Computed values

Crystal; Functional; Remark; Calculated Tauc optical gap [eV]; Refractive index n at λ = 633 nm
amorphous 33.3Ta2O5-40ZrO2-26.7TeO2 (mol%); r2SCAN with HSE06's shift; a learned potential made the glass; 4.383; 2.116
amorphous 61.7ZrO2-14.3La2O3-24SiO2 (mol%); r2SCAN with HSE06's shift; a learned potential made the glass; 5.304; 2.025
amorphous Ta69Lu31 oxide; r2SCAN with HSE06's shift; a learned potential made the glass; 4.780; 2.027
amorphous 68.4SiO2-24.3Al2O3-7.2P2O5 (mol%); r2SCAN with HSE06's shift; a learned potential made the glass; 6.63; 1.524